Simulation summary

At the r²SCAN+rVV10 level, Pa₂InNa₃Te₆ (C2/m) shows a theoretical band gap of 0.3 eV.

At the r²SCAN level, BiPd₅Mg₆ (Immm) shows a states at Fermi level with spin-orbit coupling of 0.30 per eV per atom.

According to r²SCAN+rVV10, C₁₁H₉Cl₂NO₂ (P1̄) has an electron density of states mass of 4.0 m_e, an effective density of conduction states at 300 K of 2e+20 per cm³, a distance to the next conduction band of 0.08 eV, a hole mass of 7.5 m_e, a hole density of states mass of 5.7 m_e and an effective density of valence states at 300 K of 3.4e+20 per cm³.

According to r²SCAN, Sn₃La₅Cl (P6₃/mcm) has a permittivity at 633 nm (ε1) of 6.6 and a permittivity at 633 nm (ε2) of 14.

According to r²SCAN, Ca4Pt2Zn3 (C2/m) has an interband ε2 (0.5 eV) of 66, an interband ε2 (0.75 eV) of 44, an interband ε2 (1 eV) of 35, an interband ε2 (1.25 eV) of 24, an interband ε2 (1.5 eV) of 21 and an interband ε2 (2 eV) of 13.

At the vdW-DF-cx level, Cu3Si (Pm-3m) (on the lattice of Ni3Si) shows a density of states within about 0.2 eV of the Fermi level of 0.250 states/eV per atom and a mean Fermi velocity of 10.26 10⁵ m/s.

According to r²SCAN, the (100) facet of ordered Cd₀.₂Hg₀.₈Te (I4̄m2) (9.2 Å film) has a surface energy of 0.2 J/m2.

At the r²SCAN+rVV10 level, ScBaNaBr₆ (P3̄1c) shows a volume of 34 Å³/atom.